Formula  Space group  System  Functional  Remark  Result
Mg6InGa6  Immm  -  r2SCAN  metallic, and in good metals electrons carry most of the heat  Pugh ratio (K/G) 3.74; compressional wave velocity 4.02 km s⁻¹; transverse elastic wave velocity v_t 1.79 km s⁻¹; average sound velocity 2.01 km s⁻¹; Debye temp. 221 K; theoretical minimum κ_L 0.57 W/mK
PaSSe₂  P2₁/m  -  r2SCAN+rVV10  -  spin polarization P of the electric current -44 %
Y6RhP2S3  C2/m  -  r2SCAN  -  shear modulus 52.8 GPa; elastic modulus 132 GPa; Poisson's ratio σ 0.25; crystal density 4.94 g/cm^3; bulk modulus B 88.3 GPa; A_U 0.47
Cu3(PO4)F3  R3  -  r2SCAN  -  spacing between the uppermost valence band and the next one of like spin 0.00 eV
Co₂CuPt₂  Imm2  (010) facet, 5.4-Å-thick slab  HISS  -  theoretical E_g 0.00 eV
ordered Hf₀.₅Zr₀.₅O₂  Pc  complex of substitutional lanthanum on the zirconium site and substitutional titanium on the hafnium site, alloy with ordered site occupancy  HSE06  shallow levels aren't counted  lowest stable charge state q_min -3 e
NbRu (101) on cubic ZnS (110)  -  -  r2SCAN+rVV10 with HSE06 band edges  this method failed a lab check: a barrier's change between two metals on one substrate  n-type Schottky barrier 0.880 eV; p-type Schottky barrier 2.52 eV
B₆YZr₂  P6/mmm  -  r2SCAN  -  plasma frequency 5.09 eV; square root of the mean-square Fermi velocity 8.10 ×10⁵ m/s; electrical resistivity times electron MFP 15.5 ×10⁻¹⁶ Ω m²; lowest Drude plasma frequency 4.77 eV; maximum Drude plasma frequency 5.24 eV; resistivity × MFP along the best axis 14.5 ×10⁻¹⁶ Ω m²
Al₂ScSn  P4/mmm  constrained to the Mg₂ScSn lattice  SOGGA  -  D(E) averaged from about 0.2 eV below to about 0.2 eV above E_F 0.524 states/eV per atom
C₁₂H₁₂CuN₂O₈  P1̄  -  r2SCAN+rVV10  -  average net Bader charge per N atom -1.33 e; average net Bader charge per H atom 0.37 e; average net Bader charge per Cu atom 1.22 e; average net Bader charge per C atom 0.58 e; average net Bader charge per O atom -1.24 e
Cu₄P₁₀Sn  R3m  hydrogen in an interstitial position  r2SCAN with HSE06 band edges  -  E_ZPL (hole capture, initial charge 0) 0.77 eV; Franck-Condon shift d_FC for capture of a hole by a center of charge 0 0.14 eV; luminescence peak if a centre of charge 0 captures a hole radiatively 0.63 eV; emission linewidth at 300 K for hole capture by the 0 charge state 0.20 eV
RbVO(PO₄) (rubidium vanadyl phosphate)  P2₁2₁2₁  -  r2SCAN+U  -  mean V spin magnetic moment including the spin polarization it induces 1 μB